Simulation summary

crystal & space group & method & result \\
\hline
YAlSe$_{3}$ & Pm & r2SCAN+rVV10 & electrons per atom (filled shells, Y 4d) 1.8; electrons per atom (filled shells, Al 3p) 1.7; electrons per atom (filled shells, Se 4p) 4.6; band centre from the valence band top (filled shells, Se 4p) -2.11 eV \\
ZnInSn2 & P4/mmm & r²SCAN & electrons per atom (filled shells, Sn 5s) 1.7; band centre from the Fermi level (filled shells, Sn 5s) -6.68 eV; electrons per atom (filled shells, Sn 5p) 2.6; band centre from the Fermi level (filled shells, Sn 5p) -3.31 eV \\